## FeAlB [I41/amd]
r²SCAN results
remark: not an altermagnet
current spin polarization along the optimal direction: 0.00 %
maximum altermagnetic splitting ΔE_max: 0.00 eV
average altermagnetic (AM) splitting of opposite-spin bands: 0.000 eV